Computed values

crystal & symmetry & theory & atomisation energy per atom [eV per atom] \\
\hline
Pb$_5$S$_2$I$_6$ & C2/m & DFT (r2SCAN) & 2.84 \\